DFT results

When Cs2AgLaCl6 [Fm-3m] is calculated with PET-OMat-S+D3(BJ) (machine-learned potential), the unit cell volume (Z = 4) is 1307 Å³.